First-principles data

* wurtzite magnesium telluride [P6$_{3}$mc, no. 186], (0001)-plane biaxial strain: +1.5%, cell clamped out of plane: PET-OMAD-S+D3(BJ) (machine-learned potential) lowest optical phonon frequency at Γ (imaginary shown as negative) 33.49 cm⁻¹
* YTiInAl [P4mm]: HSE06 (remark: not the ground state; without LO-TO splitting) top zone-centre optical mode 252 cm⁻¹
* RbBeAsO$_{4}$ [Pna2$_{1}$, no. 33]: r²SCAN density of states effective mass for electrons 0.51 m0, conduction-band effective DOS at 300 K 9.1e+18 cm⁻³, energy difference between the first and second conduction bands 1.23 eV, m$_{h}$ 3.7 m0, density of states effective mass of holes 4.2 m0, effective density of states in the valence band at 300 K 2.2e+20 cm⁻³
* Pd$_{9}$Au$_{2}$Sn intermetallic [P4/mmm, no. 123]: r²SCAN mean atomic volume 15.7 Å³ per atom